[DFT-r2SCAN] YCoRh₂Ga₄ in R-3m, No. 166: logarithmic volume derivative of the magnetic moment = 3.39, bulk modulus (K) = 118 GPa
[WC] Li₃Zn₅Ag₆ in Amm2, No. 38: DOS near EF (about ±0.4 eV) = 0.287 states/eV per atom
[DFT-HSE06] SiTeS in C2/m: calculated minimum direct band gap = 2.32 eV
[strained cells' stresses (r2SCAN+U)] LuCuO₃ in Pnma, No. 62: P-wave modulus M as provided to AMSET = 245 GPa
[DFT-PBEsol] Ag₈In₃(100) in C2/m, No. 12, t_film = 13.5 Å: work function φ = 4.23 eV
[SevenNet-l3i5 (machine-learned potential)] B4P3Sb in Amm2: cell volume per atom = 13.2 Å3/atom
[r2SCAN+D3(BJ)] HgSe in Pnma: mass density = 8.474 g/cm^3, average nearest-neighbor distance ⟨dNN⟩ = 2.503 Å, unit-cell edge length a = 7.473 Å, unit-cell parameter b = 6.591 Å, c-axis length = 4.449 Å, average distance between Se and its 2 nearest neighbours = 2.505 Å [experiment: HgSe (sphalerite, F-43m): density 8.25 g/cm³]
[r2SCAN+rVV10] Mg3HgSe4 in Pmn21, (100) surface, ending in Mg2Se2 over MgHgSe2, from the bulk band edges: conduction band minimum below the vacuum level = 4.12 eV
[DFT-r2SCAN] Ca₅As₄P₄(110) in C2/m, No. 12, terminated by a half layer of Ca, with As beneath: occupied surface-state level above the bulk VBM = 0.31 eV, isotropic surface stress f (tensile positive) = 0.1 N/m
[r2SCAN with the coupling to phonons] TiNb₂C₂ in R-3m, No. 166: r2SCAN Sommerfeld coefficient = 3.25 mJ/(mol K²)
[DFT-r2SCAN] beta-Nb₂N: interband contribution to ε2 at 3 eV = 20, interband contribution to ε2 at 5 eV = 9.2
[DFT-r2SCAN] CdP2O6 in C2/c: average self-force constant of Cd = 150 N/m, average self-force constant of P = 1027 N/m, average self-force constant of O = 386 N/m
[r2SCAN with spin–orbit coupling] SbS in P-3m1, No. 164 (remark: The undoped crystal's own electrons and holes change the coefficient by 10 μV/K or more up to 10²⁰ per cm³ at 300 K, up to 10²⁰ at 600 K and up to 10²⁰ at 900 K, and the second set's often at heavier doping and lower temperature too. Those values, of which some even have their sign reversed, hang on the gap, and on giving electrons and holes the same relaxation time. r2SCAN usually makes a gap too narrow. HSE06 gives these bands a gap of 0.05 eV): Seebeck coefficient α at room temperature without doping = -56 μV K⁻¹, Seebeck coefficient α at 600 K without doping = -30 μV K⁻¹, Seebeck coefficient α at 900 K without doping = -23 μV K⁻¹
[DFT-r2SCAN] SrRh₂InSi in P4/nmm, No. 129: bulk modulus B0 = 115 GPa
[Boltzmann equation in r2SCAN+rVV10] Li4NpO5 in I4/m (remark: without scattering by spins): lattice thermal conductivity anisotropy ratio κ_max/κ_min at room temperature (BTE, r2SCAN) = 1.11, minimum principal component of κph(300 K) from the BTE at the r²SCAN level = 4.14 W m⁻¹ K⁻¹, mean phonon thermal conductivity κph at room temperature calculated using r2SCAN with van der Waals corrections = 4.29 W m⁻¹ K⁻¹
[r2SCAN+rVV10 with HSE06 band edges] RbGe3As3 in Pnma, Te on As's site, site 4c at 0.12 0.25 0.42, in the growth that favours it most (remark: further charges may be stable): formation energy ΔEf with the Fermi level at the center of the bandgap = 1.14 eV